Simulation summary

- Al4PAs3 [Amm2]: PBEsol unit cell volume (16 atoms) 356.5 Å³